Calculated properties

Crystal	Space group	Case	Method	Remark	Result
Ni3Sn	I4/mmm	-3% biaxial strain in the (110) plane	HISS	-	softest optical mode frequency at q = 0 (negative if unstable) 176.2 1/cm
Bi12MnO20	C2	-	r²SCAN+U and PBEsol+U	signs depend on the cell's orientation	e14 -0.13 C m⁻²; e16 -0.92 C m⁻²; e21 -1.13 C m⁻²; e22 -0.75 C m⁻²; e23 0.91 C m⁻²; e25 0.18 C m⁻²
Mo5Si3 (110) on top of CdSnAs2 (110)	-	-	r²SCAN+rVV10 with HSE06 band edges	this method failed a lab check: a barrier's change between two metals on one substrate	Schottky barrier Φn -0.50 eV; Schottky barrier Φp 0.70 eV
YPt7Sb2	I4/mmm	-	r2SCAN meta-GGA	-	mean net atomic charge of Y from Bader analysis 1.81 e; mean net atomic charge of Pt from Bader analysis -0.54 e; mean net atomic charge of Sb from Bader analysis 0.98 e
CaHfAu4	P4/mmm	-	r2SCAN meta-GGA	-	spectral extent of optical hyperbolicity 0.00 eV; mean imaginary part of the interband dielectric function from 800 to 2500 nm 26
Rh5Al6	Immm	(100) face, terminated by Rh5Al6 over Rh5Al6	r2SCAN meta-GGA	-	scalar surface stress ½ Tr f (positive if tensile) 2.1 N/m
Sr3CuTa2O9	C2/m	-	r²SCAN+U	-	n(Cu 3d) per atom summed over filled states 9.1; occupied Cu 3d band center relative to the valence band maximum -3.15 eV; n(Ta 5d) per atom summed over filled states 2.4; occupied Ta 5d band center relative to the valence band maximum -3.98 eV; n(O 2p) per atom summed over filled states 5.1; occupied O 2p band center relative to the valence band maximum -2.50 eV
SmIrIn	P-62m	-	r2SCAN meta-GGA	-	bulk modulus B 115 GPa